First-principles data

According to r2SCAN, a neutral vacant Si site (Va_{Si}) in Hf4C2SiGe [P-6m2] (32-atom simulation cell) has a DOS within ~0.4 eV of E_F of 0.367 states/eV per atom.
At the LDA level, Y4Ti4Ga3Ge [I4mm] shows a DOS within ~0.4 eV of E_F of 1.288 states/eV per atom and a maximum local spin moment of 0.000 Bohr magnetons.
According to TM, CrMoNi8 [P4/m] has a DOS within ~0.4 eV of E_F of 1.229 states/eV per atom and a ΔE_mix vs. I4/m MoNi4 and I4/m CrNi4 of 5.672 meV/atom.
According to r2SCAN-L, HfCoSi [Pnma] has a DOS within ~0.4 eV of E_F of 0.675 states/eV per atom.
According to LDA, FeB4 [Pnnm] has a DOS within ~0.4 eV of E_F of 0.356 states/eV per atom.
According to PBEsol, TaW3Si8 [C2/m] (applied [001]–[010] shear of +3.6%) has a DOS within ~0.4 eV of E_F of 0.216 states/eV per atom, a total energy per atom referenced to zero strain of 10.28 meV/atom and a shear stress of 6.650 GPa.
At the PBEsol level, FePt3Ni12 [P4/mmm] (at a pressure of 2 GPa) shows a DOS within ~0.4 eV of E_F of 1.349 states/eV per atom, a spin polarization around the Fermi energy of -47.86 % and a maximum local spin moment of 2.812 Bohr magnetons.
At the r2SCAN+SOC level, substitutional Ag on the Au site (Ag_{Au}) in ZrAu [P4/nmm] (site fraction 1/16) shows a DOS within ~0.4 eV of E_F of 0.515 states/eV per atom.
According to HSE06, PtSiGe [P4/nmm] (1 + 1 superlattice) has a DOS within ~0.4 eV of E_F of 0.274 states/eV per atom.
According to r2SCAN, Ta substituting for Nb in Ti4Nb4Rh [I4/mmm] (1 in 12) has a DOS within ~0.4 eV of E_F of 1.285 states/eV per atom.
According to r2SCAN+SOC, WMoSiGe3 [Amm2] has a DOS within ~0.4 eV of E_F of 0.180 states/eV per atom.
At the r2SCAN level, substitutional Fe on the Ni site (Fe_{Ni}) (4-fold site) in Ca2Ni3ZnSi4 [C222] (site fraction 1/9) shows a DOS within ~0.4 eV of E_F of 0.437 states/eV per atom, a spin polarization around the Fermi energy of -5.09 % and a maximum local spin moment of 2.614 Bohr magnetons.
At the r2SCAN level, Ca2LaAl9 [R-3m] shows a DOS within ~0.4 eV of E_F of 0.430 states/eV per atom.
According to HSE12s, EuNi4Sb2 [P4_2/mnm] has a DOS within ~0.4 eV of E_F of 0.297 states/eV per atom, a spin polarization around the Fermi energy of 2.44 % and a maximum local spin moment of 6.907 Bohr magnetons.
According to vdW-DF3-opt1, substitutional Br on the S site (Br_{S}) (next to 3 Ta) in Ta2Sn3S2Se8 [P3m1] (site fraction 1/6) has a DOS within ~0.4 eV of E_F of 0.303 states/eV per atom.
At the r2SCAN+D3(BJ) level, a neutral vacant Te site (Va_{Te}) in Pt3TeS3Se2 [P3m1] (36-atom simulation cell) shows a DOS within ~0.4 eV of E_F of 0.208 states/eV per atom.
According to LDA, substitutional Ga on the Si site (Ga_{Si}) in Ti2CSi [P6_3/mmc] (25% Ga doping) has a DOS within ~0.4 eV of E_F of 0.388 states/eV per atom.
At the optB88-vdW+U level, substitutional Cl on the S site (Cl_{S}) (site 2 of 3) in TiMn2S6 [P-3m1] (site fraction 1/24) shows a DOS within ~0.4 eV of E_F of 0.284 states/eV per atom, a spin polarization around the Fermi energy of 61.39 %, a net μ_spin per cell of 25.03 Bohr magnetons and a maximum local spin moment of 3.775 Bohr magnetons.
According to PBEsol, Ta3NbFe4Co4Ga4 [P-43m] (at a pressure of 6 GPa) has a DOS within ~0.4 eV of E_F of 0.613 states/eV per atom, a spin polarization around the Fermi energy of 49.24 % and a maximum local spin moment of 0.557 Bohr magnetons.
According to HSE12s, substitutional S on the O site (S_{O}) (next to 4 Y) in Y6TaO12 [R-3] (8.33% S doping) has a DOS within ~0.4 eV of E_F of 0.141 states/eV per atom.
According to LDA, Hf8NiCu3 [P4/mmm] has a DOS within ~0.4 eV of E_F of 0.621 states/eV per atom.
At the TPSS level, Ag substituting for Ru in TaMn4Ru [F-43m] (1 in 4) (remark: doubtful: the average over energy may be far from the value at the Fermi level itself, and can even change the other way) shows a DOS within ~0.4 eV of E_F of 1.297 states/eV per atom.
According to LDA, substitutional Sb on the As site (Sb_{As}) (site 2 of 2) in Ca8As5S [I-4] (site fraction 1/10) has a DOS within ~0.4 eV of E_F of 0.458 states/eV per atom.
At the r2SCAN level, BaPbTiNbO6 [I4/mmm] (at a pressure of 3 GPa) shows a DOS within ~0.4 eV of E_F of 0.232 states/eV per atom.